Crystal; Symmetry; System; Theory; Remark; Result
Cmme Pb2OClF(010) on Fm-3m PbS(100); -; -; r²SCAN+rVV10; -; "interfacial work of separation 0.324 J/m^2; shortest film–substrate distance 2.91 Å; interfacial dipole shift 0.0379 eV"
cadmium uranium osmium oxide (Cd2UOsO8); Cmmm, orthorhombic; -; r²SCAN shifted to the HSE06 gap; -; "calculated absorption onset energy minus bandgap 0.27 eV; direct-transition absorption onset at α = 10 × 10⁴ cm⁻¹ 2.91 eV; direct-transition absorption coefficient α(589 nm) 3.6 per μm; ideal solar cell efficiency for a 0.5 μm thick absorber with direct absorption only 22.3 %"
barium tin fluoride (BaSnF6); R-3, rhombohedral; (11-20) facet, top layer F, then F, F and BaSn; r2SCAN meta-GGA; -; surface relaxation Δz of the outer F atoms (relative to the slab center, outward positive) -0.05 Å
palladium oxide (PdO2); R-3m, rhombohedral; at 300 kelvin; r²SCAN+rVV10; -; "intragrain lattice thermal conductivity along a for a grain size of 100 nm 100 W/m-K; phonon thermal conductivity in the b direction inside one 100 nm grain 100 W/m-K; lattice thermal conductivity along the c axis within a single 100 nm grain 2.7 W/m-K"
lanthanum palladium germanide (LaPd3Ge); I4mm, tetragonal; -; r2SCAN meta-GGA; -; "shortest Pd–Ge bond length 2.43 Å; shortest La–Pd bond length 3.09 Å"
intermetallic Sc2MnNi2; C2/m, monoclinic; neutral Mn on the Sc site, 30-atom simulation cell, with respect to the elemental phases; MACE-MPA-0 (machine-learned potential); -; formation enthalpy 1.4 eV
zirconium tungsten molybdenum sulfide (ZrWMo2S8); P-6m2, hexagonal; Fe dopant on a Mo site, sublattice concentration 1/6; PBEsol+DMFT; -; "largest local d moment surviving at long times in the paramagnet 0.815 Bohr magnetons; highest instantaneous on-site magnetic moment of the d electrons 1.863 Bohr magnetons"
Tl substituting for Ge or Si at the Si0.75Ge0.25/Si(001) heterointerface; -; 2D concentration of 1.69×10¹⁴ atoms per cm²; r2SCAN meta-GGA; the alloy is an ordered stand-in; "solute segregation energy ΔE_seg referenced to a bulk-like site in Si -0.12 eV; interfacial segregation energy relative to bulk Si0.75Ge0.25 0.05 eV; partition energy ΔE_part (Si0.75Ge0.25 − Si) -0.17 eV"